DFT results

LDA predicts that tetragonal NbMo [P4/mmm, #123] has a cell volume V (2 atoms) of 32.77 Å³. rev-vdW-DF2 predicts that SbAs [C2/c] has a cell volume V (Z = 8) of 431.5 Å³. r2SCAN+U predicts that tetragonal Cr₂BaF₆ [I4₁22, #98] has a cell volume V (Z = 4) of 556.2 Å³. PBE predicts that tetragonal TiPrO₂S [P4/mmm, #123] (remark: not the ground state) has a cell volume V of 75.79 Å³ and a number of atoms in the cell of 5. PBE predicts that hexagonal NiFe [P-6m2, #187] has a cell volume V of 22.58 Å³ and a number of formula units Z of 1. r2SCAN+rVV10 gives nevskite (BiSe) [P-3m1] a cell volume V (Z = 6) of 360.6 Å³ and a volume per atom of 30.05 Å³. optPBE-vdW gives hexagonal BaNaAs [P6₃/mmc, #194] a cell volume V (6 atoms) of 188.6 Å³. r²SCAN gives rhombohedral sodium metaniobate [R3m, #160] a cell volume V (hexagonal axes, 15 atoms) of 186.8 Å³. r2SCAN+rVV10 predicts that SrCuCo2F8 [Cmmm] has a cell volume V of 316.6 Å³, a number of atoms in the cell of 24 and a volume per atom of 13.19 Å³. SevenNet-0 (machine-learned potential) predicts that orthorhombic Zr₃GeO₈ [Pmm2, #25] has a cell volume V (Z = 1) of 138.9 Å³. r²SCAN gives monoclinic PdMgY₂O₅ [P2₁, #4] a cell volume V of 482.8 Å³ and a number of formula units Z of 4. PBEsol predicts that Tl4SnSe8 [R3m] has a cell volume V (hexagonal axes, Z = 3) of 1111 Å³. r²SCAN gives orthorhombic ZnAuZr₂ [Pmmm, #47] a cell volume V (4 atoms) of 75.85 Å³ and a volume per atom of 18.96 Å³. r²SCAN predicts that ZrPtSn [P63mc] has a cell volume V (6 atoms) of 123.4 Å³ and a volume per atom of 20.57 Å³. r²SCAN predicts that trigonal Bi₄Ga₈As₃Sb [P3m1, #156] has a cell volume V (16 atoms) of 448.8 Å³. r²SCAN predicts that anti-Ruddlesden–Popper Ba₄As₂O [I4/mmm, #139] has a cell volume V of 462.0 Å³ and a number of formula units Z of 2. r2SCAN+rVV10 predicts that trigonal In₇TlP₈ [P3m1, #156] has a cell volume V (16 atoms) of 411.2 Å³ and a volume per atom of 25.70 Å³. vdW-DF2 gives BaCdOPo [P63mc] a cell volume V (Z = 2) of 261.0 Å³. SevenNet-l3i5 (machine-learned potential) predicts that monoclinic Sn₄AgAuCu₄ [Pm, #6] has a cell volume V (Z = 1) of 191.4 Å³ and a volume per atom of 19.14 Å³. r²SCAN predicts that Pd5Ag [Cmmm] has a cell volume V (12 atoms) of 183.5 Å³. optB86b-vdW gives B4P2BiSb [P-4m2] a cell volume V of 121.4 Å³ and a number of atoms in the cell of 8. PET-MAD-S 1.6 (machine-learned potential) predicts that Hf4BC3 [Pm-3m] has a cell volume V (8 atoms) of 102.7 Å³. PBEsol gives orthorhombic WTiP [Pnma, #62] a cell volume V of 171.1 Å³, a number of formula units Z of 4 and a volume per atom of 14.26 Å³. r2SCAN+rVV10 gives tetragonal CuCs₂HCl₆ [I4/mmm, #139] a cell volume V (20 atoms) of 522.4 Å³. PET-OMat-S (machine-learned potential) predicts that 15R-zinc(II) sulfide has a cell volume V (hexagonal axes) of 606.4 Å³ and a number of formula units Z of 15. r²SCAN gives orthorhombic RhNbSi [Pnma, #62] a cell volume V (Z = 4) of 175.6 Å³ and a volume per atom of 14.63 Å³. r²SCAN gives hexagonal Ir₃Ce [P6₃/mmc, #194] a cell volume V (Z = 6) of 426.7 Å³. r²SCAN gives Ni3Si [I4/mmm] a cell volume V of 83.52 Å³, a number of formula units Z of 2 and a volume per atom of 10.44 Å³. HSE06 gives GaSbO4 [Cmmm] a cell volume V (Z = 2) of 129.0 Å³. MACE-MPA-0 (machine-learned potential) predicts that Au2AgSi [R-3m] (remark: doubtful: it relaxed to a cell whose proportions differ from the given one's by over 8%) has a cell volume V (hexagonal axes, 12 atoms) of 215.1 Å³. r²SCAN predicts that trigonal CoMn₆Nb₄Si [P-3m1, #164] has a cell volume V of 166.8 Å³ and a number of formula units Z of 1. PET-OMat-S+D3(BJ) (machine-learned potential) gives monoclinic CH₃Br [P2₁/c, #14] a cell volume V of 274.6 Å³, a number of atoms in the cell of 20 and a volume per atom of 13.73 Å³.